At the r2SCAN + SOC level, CsRbAsP2 in Fmmm shows a magnitude of the valence-band spin splitting of 0.00 meV, a spin-splitting parameter α of the valence band of 0.00 eV Å, a conduction-band spin splitting of 0.00 meV and a linear spin-splitting coefficient of the conduction band of 0.00 eV Å. At the r2SCAN + SOC level, Na2MgHf2S6 in C2/m shows a magnitude of the valence-band spin splitting of 0.00 meV, a spin-splitting parameter α of the valence band of 0.00 eV Å, a conduction-band spin splitting of 0.00 meV and a linear spin-splitting coefficient of the conduction band of 0.00 eV Å.